r2SCAN+rVV10 run on Sr3LaO4 (P4/mmm) finished: V/N = 16.9 Å³/atom